Simulation summary

[r²SCAN] TaW2Pd in P42/mmc, (212) surface: vacuum work function = 4.28 eV
[r²SCAN] Ag4Cu5 in P-1, (001) surface, 11.6 Å film: vacuum work function = 4.06 eV